| crystal | symmetry | theory | shortest Se–X distance (X in the first shell) [Å] | maximum first-shell Se–neighbour separation r_max [Å] |
|---|---|---|---|---|
| Y2In2Se5S | Cm | r2SCAN+D3(BJ) | 2.531 | 2.770 |